Computed values

Compound; Space group; Theory; Remark; Total magnetic moment per formula unit [μB]
NaAgBr2; P4/mmm; r²SCAN+rVV10; -; 0.00
FeNi4Ge3; P4/mmm; rev-vdW-DF2; another spin order may be lower; 3.40
KCrTe2; R-3m; hybrid DFT (HSE06); -; 3.0
Dy3Ni2Ge3; Cmcm; DFT (r2SCAN); 4f moments left out; 0.00
RbNaCdTe2; Cccm; HSEsol; -; 0.00
Ho4Ge5Si2; P2/m; DFT (r2SCAN); 4f moments left out; 0.00
TiPd6Ge6; P6/mmm; HISS; another spin order may be lower; 1.97
Cr8ZrMo7F48; R-3; r²SCAN+U; the magnetic order is undecided; 4.00
α′-FeCo; -; OFR2; -; 4.6
ScZr3Si5Sb; Cmcm; DFT (r2SCAN); -; 0.00
InNb2O6; C2/m; DFT (r2SCAN); -; 0.00
MnAs2P2; C2/c; DFT-PBE; another spin order may be lower; 1.0
Cs2RbCoO3; P213; PBE+U; another spin order may be lower; 4.00
Ag4HfTiSe6; P3; r²SCAN+rVV10; -; 0.00
CsBiMgSe3; Cmcm; r²SCAN+rVV10; -; 0.00
HfFe2Al; Fm-3m; DFT (r2SCAN); "doubtful: the run may have ended in a false, metastable or unconverged electronic or spin state; other calculations of this phase find no net moment"; 3.92